Crystal	Method	Remark	Vibrational entropy at 300 K [k_B per atom]	Zero-point energy [meV/atom]
glassy Te0.49S0.38Sb0.13	r2SCAN+rVV10	a learned potential made the glass	5.24	25.3